First-principles data

| Formula | Space group | Method | Reflectance trough wavelength [nm] | Reflectivity at the bottom of the spectral dip [%] |
|---|---|---|---|---|
| Ir₃PdSe₈ | C2/m | r²SCAN+rVV10 | 460 | 38 |
| In₄AuPd | P4/mmm | r2SCAN | 600 | 58 |
| GaRu₂Y₃ | P4/mmm | r2SCAN | 530 | 44 |
| PdIrSrSi₂ | I4̄m2 | r2SCAN | 450 | 35 |